DFT results

Crystal, Space group, Theory, Remark, Result
ZrPdNiGe, F-43m, PBEsol, without LO-TO splitting, highest zone-center phonon 187 cm-1
IrTeSe, P3m1, r²SCAN+rVV10, -, plasma frequency 4.71 eV; rms Fermi velocity 5.30 ×10⁵ m/s; resistivity times mean free path 12.9 ×10⁻¹⁶ Ω m²; lowest plasma frequency 3.74 eV; highest plasma frequency 5.13 eV; resistivity times mean free path along best axis 11.0 ×10⁻¹⁶ Ω m²
WO3(001)/MgGeN2(010), -, r²SCAN+rVV10 with HSE06 band edges, -, valence offset (film less substrate) -1.57 eV; conduction offset (film less substrate) -4.07 eV
Cr1 In5 Rh6, #65, r²SCAN, -, states at the Fermi level 0.39 per eV per atom
In7IrVO8, F-43m, r²SCAN, -, bulk modulus 131 GPa
Ag2FeI4, I-42m, r²SCAN+U+rVV10, -, mean spins with what they induce (Fe) 4 μB
Ag2 F5 Mg1, #60, HSE06, -, computed gap of one spin 4.06 eV
Hf1 In1 Mn1 S3, #63, r²SCAN, -, "electrons per atom (filled shells, Mn 3d) 5.5; band centre from the Fermi level (filled shells, Mn 3d) -3.56 eV; electrons per atom (filled shells, In 5s) 1.7; band centre from the Fermi level (filled shells, In 5s) -4.56 eV; electrons per atom (filled shells, In 5p) 1.3; electrons per atom (filled shells, Hf 5d) 2.8"
Co1 Se6 Ti3, #148, r²SCAN, -, formation energy -1.16 eV/atom
C15H10ClNO, #2, r²SCAN+rVV10, -, field gradient Vzz (O) 17.0 ×10²¹ V/m²; field gradient's asymmetry (O) 0.28; quadrupole coupling size (O) 10.5 MHz; highest NQR line (O) 3.10 MHz; field gradient Vzz (N) 12.0 ×10²¹ V/m²; field gradient's asymmetry (N) 0.65
B2 Ca2 Rh5 Si1, #127, r²SCAN, -, states at the Fermi level 0.22 per eV per atom
Ba4 O3, #215, HSE06, -, computed smallest direct gap 0.711 eV
PrFeSi, P4/nmm, r²SCAN, "metallic, and in good metals electrons carry most of the heat", bulk over shear modulus 2.02; longitudinal sound speed 4.45 km/s; transverse sound speed 2.43 km/s; mean sound speed 2.71 km/s; Debye temperature 297 K; minimum lattice thermal conductivity 0.70 W/(m K)
LaRu2P2, I4/mmm, r²SCAN, -, mean interband ε2 from 800 to 2500 nm 14
La2 Se5 Th1, #62, r²SCAN+rVV10, -, energy above hull 0.0 meV/atom; cohesive energy 5.82 eV/atom; density 6.93 g/cm³; formation energy with spin-orbit coupling -2.277 eV/atom
F-43m SiGe(110) on P4/nmm PbBrF(001), -, r²SCAN+rVV10, -, work of separation 0.20 J/m²; shortest distance across 2.47 Å